First-principles data

| compound | space group | method | result |
|---|---|---|---|
| Cu2MgSe4Si | Pmn21, No. 31 | PBE | cell volume V (16 atoms) 361.4 Å³; volume per atom 22.59 Å³ |
| CdHg4S6Zn | Cm, No. 8 | Stillinger-Weber (force field) | cell volume (24 atoms) 579.5 Å³ |
| Ar2F6NaSb | Fm-3m, No. 225 | r2SCAN | cell volume (Z = 4) 673.2 Å³; volume per atom 16.83 Å³ |
| AsGaInP | R3m, No. 160 | PBE | volume of the unit cell (hexagonal axes) 301.1 Å³; number of atoms in the cell 12 |
| O4SiSn | Fmmm, No. 69 | MACE-MPA-0 (machine-learned potential) | unit cell volume 1118 Å³; number of formula units Z 8 |
| zinc-blende BP | F-43m | PBE | unit cell volume (8 atoms) 93.62 Å³ |
| Cu2O4Zn3 | Cc, No. 9 | r2SCAN | unit cell volume 1702 Å³; number of formula units Z 16; volume per atom 11.82 Å³ |
| B2CaMnO5 | P21/c, No. 14 | r2SCAN+U | unit cell volume (72 atoms) 782.6 Å³; volume per atom 10.87 Å³ |
| C3HfMoTa | C2/c, No. 15 | vdW-DF-cx | conventional cell volume 268.2 Å³; number of formula units Z 4 |
| Sn3Te4 | R-3m, No. 166 | r2SCAN+rVV10 | unit cell volume (hexagonal axes, Z = 3) 690.7 Å³; volume per atom 32.89 Å³ |
| F6KNp | P-31c, No. 163 | r2SCAN | volume of the conventional unit cell 319.7 Å³; number of atoms in the cell 16 |
| Co3FeMnNi3 | R-3m, No. 166 | PBEsol | unit cell volume (hexagonal axes) 256.1 Å³; number of atoms in the cell 24; volume per atom 10.67 Å³ |